{"compound": "As4Fe3Ni", "space_group": "Pm", "system": "compare: elements", "method": "RPBE", "V_0 (RPBE) [Å³/atom]": 14.13, "RPBE formation energy [eV per atom]": -0.138, "largest magnetic moment on any atom in GGA-RPBE [Bohr magnetons]": 1.45}